Computed values

monoclinic Li$_{3}$TiAl$_{2}$O$_{6}$ [C2/m, monoclinic] by PET-OMat-S (machine-learned potential) => conventional cell volume 210.7 Å³, number of formula units Z 2
As4Se3O4 [Amm2] by GGA-PBEsol => unit cell volume 348.4 Å³, number of atoms in the cell 22, volume per atom 15.84 Å³
monoclinic Al$_{3}$As$_{2}$Sb [P2/m, monoclinic] by GGA-PBEsol => volume of the conventional unit cell 238.1 Å³, number of formula units Z 2
monoclinic ZrHfO$_{4}$ [Pc, monoclinic] by CHGNet 0.3.0 (machine-learned potential) => cell volume V 143.7 Å³, number of formula units Z 2
trigonal La$_{3}$MoSi$_{6}$O$_{18}$ [P3, trigonal] by r²SCAN => unit-cell volume (28 atoms) 388.6 Å³, volume per atom 13.88 Å³
rhombohedral ZrSn$_{3}$Te$_{8}$ [R$\bar{3}$m, rhombohedral] by r2SCAN+D3(BJ) => volume of the unit cell (hexagonal axes) 1157 Å³, number of formula units Z 3
trigonal Ag$_{3}$Li$_{2}$Cd [P$\bar{3}$m1, trigonal] by DFT-LDA => cell volume V 92.50 Å³, number of atoms in the cell 6
tetragonal ScB$_{4}$ [P4/mbm, tetragonal] by DFT-LDA => unit cell volume 180.2 Å³, number of atoms in the cell 20, volume per atom 9.010 Å³
hexagonal LaPd$_{6}$Si$_{4}$ [P$\bar{6}$m2, hexagonal] by r²SCAN => cell volume V 173.4 Å³, number of atoms in the cell 11
rhombohedral BaIr$_{2}$Cu [R3m, rhombohedral] by r2SCAN+rVV10 => unit-cell volume (hexagonal axes) 268.8 Å³, number of atoms in the cell 12, volume per atom 22.40 Å³
V2ON [P4/mmm] by PBEsol+U => unit cell volume (Z = 1) 34.97 Å³
orthorhombic PtAsO$_{2}$F$_{6}$ [Cmmm, orthorhombic] by HSE06+D3(BJ) => unit cell volume 274.1 Å³, number of atoms in the cell 20
rhombohedral NaCrSe$_{2}$ [R$\bar{3}$m, rhombohedral] by r²SCAN => unit cell volume (hexagonal axes) 248.8 Å³, number of formula units Z 3
LaIr2Ga2 [P4/nmm] by r²SCAN => unit-cell volume (10 atoms) 189.2 Å³
rhombohedral AlBAs$_{2}$ [R3m, rhombohedral] by PET-OMAD-S (machine-learned potential) => volume of the conventional unit cell (hexagonal axes) 218.1 Å³, number of formula units Z 3, volume per atom 18.17 Å³
hexagonal Y$_{3}$CuAl$_{3}$Sn$_{2}$ [P$\bar{6}$2m, hexagonal] by MACE-MPA-0 (machine-learned potential) => unit cell volume 199.0 Å³, number of formula units Z 1
KNaS [Fddd] by HSEsol => cell volume (48 atoms) 1331 Å³
CaTa2O6 [Pbcn] by r²SCAN => unit cell volume 454.0 Å³, number of formula units Z 4
infinite-layer LaNiO$_{2}$ by HSEsol => volume of the unit cell 51.05 Å³, number of atoms in the cell 4
hexagonal Sc$_{2}$Al [P6$_{3}$/mmc, hexagonal] by GGA-PBE => unit cell volume 128.0 Å³, number of atoms in the cell 6
K3NaS2 [Ibam] by r²SCAN => volume of the conventional unit cell (24 atoms) 742.6 Å³
hexagonal La$_{2}$Ni$_{2}$Se [P6$_{3}$/mmc, hexagonal] by r²SCAN => volume of the conventional unit cell (10 atoms) 231.8 Å³
tetragonal RuIrCuAl [P4mm, tetragonal] by r²SCAN => volume of the conventional unit cell (4 atoms) 52.36 Å³
monoclinic C$_{40}$H$_{26}$Br$_{2}$ [C2, monoclinic] by r2SCAN+rVV10 => unit cell volume 1425 Å³, number of atoms in the cell 136